First-principles data

Within r2SCAN, from the Fermi surface, VCu2 (space group No. 129) is found to have a mean plasma frequency of 5.45 eV.
Within r2SCAN, from the Fermi surface, Rh2S (space group Fm-3m) is found to have a mean plasma frequency of 3.25 eV.
ZrGe (space group Pnma) was studied in r2SCAN, from the Fermi surface, where its mean plasma frequency equals 2.37 eV.
HgCdGa (space group No. 107) was studied in r2SCAN+rVV10, from the Fermi surface, where its mean plasma frequency equals 7.95 eV.